DFT results

Q: What does r²SCAN+U give for Sr2NiCmO6 (Fm-3m)?
A: The mean atoms-in-molecules (AIM) basin volume for Sr is 16.6 Å3, the mean atoms-in-molecules (AIM) basin volume for Ni is 7.5 Å3, the mean Bader volume per curium atom is 13.2 Å3 and the mean atoms-in-molecules (AIM) basin volume for O is 12.9 Å3.

Q: What does r²SCAN give for Zr6Al7 (R-3m)?
A: The mean atoms-in-molecules (AIM) basin volume for Zr is 18.5 Å3 and the mean atoms-in-molecules (AIM) basin volume for Al is 19.0 Å3.

Task: estimate the r²SCAN+rVV10 result for NbNi2Se3 (P2_1/m).
Answer: mean atoms-in-molecules (AIM) basin volume for Ni 11.9 Å3, mean atoms-in-molecules (AIM) basin volume for Nb 13.2 Å3 and mean atoms-in-molecules (AIM) basin volume for Se 26.1 Å3

Task: estimate the r²SCAN+rVV10 result for RbCeSiS4 (P21).
Answer: mean atoms-in-molecules (AIM) basin volume for Rb 28.2 Å3, mean atoms-in-molecules (AIM) basin volume for Ce 20.2 Å3, mean atoms-in-molecules (AIM) basin volume for Si 5.4 Å3 and mean atoms-in-molecules (AIM) basin volume for S 32.5 Å3

Task: estimate the r²SCAN result for Mg2RuIr5B2 (P4/mbm).
Answer: mean atoms-in-molecules (AIM) basin volume for Mg 5.2 Å3, mean atoms-in-molecules (AIM) basin volume for Ru 13.9 Å3, mean atoms-in-molecules (AIM) basin volume for Ir 19.1 Å3 and mean atoms-in-molecules (AIM) basin volume for B 6.2 Å3

Q: What does r²SCAN give for TmIrSn (P-62m)?
A: The mean atoms-in-molecules (AIM) basin volume for Tm is 14.8 Å3, the mean atoms-in-molecules (AIM) basin volume for Ir is 25.7 Å3 and the mean atoms-in-molecules (AIM) basin volume for Sn is 20.7 Å3.

Q: What does r²SCAN give for Ba3BeON2 (P4/mmm)?
A: The mean atoms-in-molecules (AIM) basin volume for Ba is 25.8 Å3, the mean atoms-in-molecules (AIM) basin volume for Be is 2.8 Å3, the mean atoms-in-molecules (AIM) basin volume for O is 17.7 Å3 and the mean atoms-in-molecules (AIM) basin volume for N is 23.4 Å3.

Task: estimate the r²SCAN+rVV10 result for Sr3Th2PuAs6 (C2/m).
Answer: mean atoms-in-molecules (AIM) basin volume for Sr 19.8 Å3, mean atoms-in-molecules (AIM) basin volume for Th 23.3 Å3, mean atoms-in-molecules (AIM) basin volume for Pu 21.6 Å3 and mean atoms-in-molecules (AIM) basin volume for As 36.4 Å3

Q: What does r²SCAN+rVV10 give for CuSnTe2 (P2/m)?
A: The mean atoms-in-molecules (AIM) basin volume for Cu is 15.9 Å3, the mean atoms-in-molecules (AIM) basin volume for Sn is 23.0 Å3 and the mean atoms-in-molecules (AIM) basin volume for Te is 36.9 Å3.

Q: What does r²SCAN give for Ta3WRu (Cmcm)?
A: The mean atoms-in-molecules (AIM) basin volume for Ta is 15.1 Å3, the mean atoms-in-molecules (AIM) basin volume for W is 18.9 Å3 and the mean atoms-in-molecules (AIM) basin volume for Ru is 18.7 Å3.

Task: estimate the r²SCAN result for Ag3Sb4F24 (I-43d).
Answer: mean atoms-in-molecules (AIM) basin volume for Ag 17.7 Å3, mean atoms-in-molecules (AIM) basin volume for Sb 8.2 Å3 and mean atoms-in-molecules (AIM) basin volume for F 15.7 Å3

Q: What does r²SCAN give for LaMnFeGe2 (I-4m2)?
A: The mean atoms-in-molecules (AIM) basin volume for La is 21.8 Å3, the mean atoms-in-molecules (AIM) basin volume for Mn is 14.0 Å3, the mean atoms-in-molecules (AIM) basin volume for Fe is 14.9 Å3 and the mean atoms-in-molecules (AIM) basin volume for Ge is 22.0 Å3.

Task: estimate the r²SCAN result for Sc2Fe5CoB2 (P4/mbm).
Answer: mean atoms-in-molecules (AIM) basin volume for Sc 9.7 Å3, mean atoms-in-molecules (AIM) basin volume for Fe 12.6 Å3, mean atoms-in-molecules (AIM) basin volume for Co 13.6 Å3 and mean atoms-in-molecules (AIM) basin volume for B 10.1 Å3

Q: What does r²SCAN give for CaCu4In (F-43m)?
A: The mean atoms-in-molecules (AIM) basin volume for Ca is 12.2 Å3, the mean atoms-in-molecules (AIM) basin volume for Cu is 14.9 Å3 and the mean atoms-in-molecules (AIM) basin volume for In is 21.1 Å3.

Q: What does r²SCAN give for Ca2BN2H (Pnma)?
A: The mean atoms-in-molecules (AIM) basin volume for Ca is 12.9 Å3, the mean atoms-in-molecules (AIM) basin volume for B is 3.5 Å3, the mean atoms-in-molecules (AIM) basin volume for N is 20.3 Å3 and the mean atoms-in-molecules (AIM) basin volume for H is 13.3 Å3.

Task: estimate the r²SCAN result for Cu7Zn2Ga2 (Imm2).
Answer: mean atoms-in-molecules (AIM) basin volume for Cu 12.7 Å3, mean atoms-in-molecules (AIM) basin volume for Zn 12.5 Å3 and mean atoms-in-molecules (AIM) basin volume for Ga 13.2 Å3